DFT results

Q: What does DFT-PBEsol give for MgPb3S4 (Pm-3m)?
A: The bulk elastic modulus is 62 GPa.